DFT results

crystal & symmetry & theory & remark & result \\
\hline
Sn2InPd6 & C2/m & DFT (PBEsol) & - & unit cell volume (18 atoms) 296.9 Å³ \\
SnPb3S4 & P4/mmm & r2SCAN meta-GGA & - & unit cell volume (8 atoms) 209.3 Å³ \\
YTiSeS & P63mc & DFT (PBE) & - & cell volume V 155.6 Å³; number of formula units Z 2; volume per atom 19.45 Å³ \\
sodium potassium fluorosilicate (KNaSiF6) & P4/nmm & r2SCAN meta-GGA & - & conventional cell volume 258.5 Å³; number of formula units Z 2 \\
ThCCl & C2/m & HSE06+D3 & - & cell volume (12 atoms) 249.2 Å³; volume per atom 20.77 Å³ \\
Ga4BAs5 & I-4m2 & GFN1-xTB (tight binding) & - & cell volume V 432.1 Å³; number of formula units Z 2 \\
Ir2GdSi2 & I4/mmm & SevenNet-0 (machine-learned potential) & not the ground state & conventional cell volume 168.3 Å³; number of formula units Z 2 \\
SnAg5Sr6 & Cmmm & r2SCAN meta-GGA & - & volume of the unit cell (24 atoms) 727.4 Å³ \\
ReHCl6 & P-1 & r2SCAN+rVV10 & - & unit-cell volume (Z = 1) 179.0 Å³ \\
Bi2Ni8Nb2K & I4/mmm & r2SCAN meta-GGA & - & cell volume (Z = 2) 432.9 Å³ \\
Al7MnCu8O16 & C2/m & B3LYP & - & volume of the conventional unit cell (Z = 2) 665.0 Å³ \\
BiInPd2Zr2 & I-42d & DFT-LDA & - & volume of the unit cell (Z = 4) 508.2 Å³; volume per atom 21.17 Å³ \\
fluorite-type Ga2Au & - & MACE-MPA-0 (machine-learned potential) & - & unit cell volume 238.9 Å³; number of formula units Z 4; volume per atom 19.91 Å³ \\
NiAl & P213 & DFT (PBE) & - & unit-cell volume 99.02 Å³; number of formula units Z 4 \\
AgCu3O2 & R-3m & MACE-MPA-0 (machine-learned potential) & - & unit cell volume (hexagonal axes, 18 atoms) 261.7 Å³ \\
YSmNCl3 & C2/m & r2SCAN meta-GGA & - & unit-cell volume (Z = 4) 570.5 Å³; volume per atom 23.77 Å³ \\